SnHg3Se3Te (Amm2, orthorhombic)
functional: WC
conventional cell volume (16 atoms): 395.7 Å³

Pb2In6Ba (P4/mmm, tetragonal)
functional: r²SCAN
unit-cell volume: 273.9 Å³
number of atoms in the cell: 9

HfCuO3 (Pc, monoclinic)
functional: r²SCAN
volume of the conventional unit cell (Z = 16): 869.6 Å³
volume per atom: 10.87 Å³

BiGa2Rh4Nb4Sb (I-4, tetragonal)
functional: PET-MAD-S 1.6 (machine-learned potential)
conventional cell volume (Z = 2): 451.5 Å³

Ca2CdPBi (Cmc21, orthorhombic)
functional: HSE06
cell volume: 544.2 Å³
number of formula units Z: 4

Cr3Si-type HgTi3
functional: PBEsol
unit cell volume (Z = 2): 134.3 Å³

In3AuPtSc3 (P-6, hexagonal)
functional: r²SCAN
volume of the conventional unit cell: 165.5 Å³
number of atoms in the cell: 8
volume per atom: 20.69 Å³

YInOSe2 (P4/nmm)
functional: r²SCAN
volume of the unit cell: 212.3 Å³
number of formula units Z: 2

ZnPtCrO3 (Cm)
functional: r²SCAN+U
cell volume V: 1769 Å³
number of formula units Z: 26

Fe3MnPtNi7 (Pmmm)
functional: PBEsol
unit cell volume: 134.9 Å³
number of formula units Z: 1
volume per atom: 11.24 Å³

LuNi3Cu2 (P6/mmm)
functional: MACE-MPA-0 (machine-learned potential)
unit cell volume (6 atoms): 82.81 Å³

Sn2Pd5 (P4/mmm, tetragonal)
functional: PBEsol
conventional cell volume (Z = 1): 118.6 Å³
volume per atom: 16.95 Å³

Zr2AuGa (Cmmm)
functional: r²SCAN
unit cell volume (8 atoms): 153.1 Å³
volume per atom: 19.14 Å³

Ca2YZn3 (P4/mmm)
functional: r²SCAN
unit cell volume (6 atoms): 142.4 Å³
volume per atom: 23.73 Å³

Al8NiSc2 (P4/mmm, tetragonal)
functional: MACE-MPA-0 (machine-learned potential)
cell volume V (Z = 1): 182.2 Å³

Ru3WCu2Ti2 (P4mm, tetragonal)
functional: HSE06
unit cell volume: 111.2 Å³
number of formula units Z: 1